DFT results

La2Ni15Rh2 (R-3m) | DFT (r2SCAN) | magnetization M 0.50 Bohr magnetons per atom
Tl2CdFeCl6 (P4mm) | r2SCAN+U+rVV10 | magnetization M 0.00 Bohr magnetons per atom